First-principles data

Calculations on CuMg₂Sc (F-43m, cubic) with MACE-MPA-0 (machine-learned potential) yield a formation energy from the elements of -0.1 eV/atom.
With r2SCAN, we obtain for AsBFe₂Mn₂Sb (P4/m, tetragonal) a theoretical density of 7.56 g/cm^3, an energy relative to competing phases of 137 meV atom⁻¹, a cohesive energy Ec of 4.08 eV/atom and a N(EF) of 0.44 per eV per atom.
Calculations on Cu₂LaO₂S₂Y (P4mm, tetragonal) with r2SCAN yield a one-dimensional rms displacement of La atoms at 0 K of 0.033 Å, a one-dimensional rms displacement of Y atoms at 0 K of 0.037 Å, a one-dimensional rms displacement of Cu atoms at 0 K of 0.059 Å, a one-dimensional rms displacement of O atoms at 0 K of 0.054 Å and a one-dimensional rms displacement of S atoms at 0 K of 0.053 Å.
With r²SCAN+rVV10 shifted to the HSE06 gap, we obtain for B₂Br₈LiRb (R-3, rhombohedral) a n(0) of 1.83, an ε_inf of 3.35, an index of refraction at 589 nm of 1.86, a zero-frequency electronic birefringence Δn(0) of 0.009, a 589 nm birefringence of 0.010 and an Abbe coefficient of 39.